Computed values

- monoclinic Zr2La2O7(010) slab (No. 12), outermost layer La, subsurface 2 O: r2SCAN surface energy 1.1 J m-2
- cubic InMoHf2(210) slab (No. 225): r2SCAN surface energy 2.0 J m-2
- Ta8Nb5 (P-1), (100) surface, 5.2 Å film: HSE06 (remark: doubtful: it includes the strain energy of another functional's geometry) surface energy 2.7 J m-2
- hexagonal PbHgCa(10-10) slab (No. 194), outermost layer a half-occupied layer of Ca, subsurface HgPb: r2SCAN surface energy 0.5 J m-2
- cubic AgCu4U(100) slab (No. 216), outermost layer a half-occupied layer of Ag, subsurface 2 Cu: r2SCAN surface energy 1.5 J m-2
- CsTa9GaTe4 (P4/mmm), (001) surface: r2SCAN surface energy 0.2 J m-2
- orthorhombic CdBeSe2(010) slab (No. 26), 20.9 Å film: PBEsol+D3 (remark: doubtful: it includes the strain energy of another functional's geometry) surface energy 0.7 J m-2
- monoclinic RbH2PO3(011) slab (No. 14), outermost layer H, subsurface H and O: r2SCAN surface energy 0.2 J m-2
- orthorhombic Al2SrSiO3N2(010) slab (No. 19), outermost layer N (out of AlN), subsurface Al (out of AlN), Sr, O, AlON, SiO, SiO, AlON, O, Sr, AlN, AlN and Sr: r2SCAN surface energy 2.3 J m-2
- Ti8GeSi7 (P-1), (1-11) surface, ending in 4 Si over 4 Ti: r2SCAN surface energy 1.6 J m-2
- Ti6Al2N (P-3m1), (0001) surface, ending in Ti3Al over N: r2SCAN surface energy 2.0 J m-2
- cubic RuMn3(110) slab (No. 225): r2SCAN surface energy 1.9 J m-2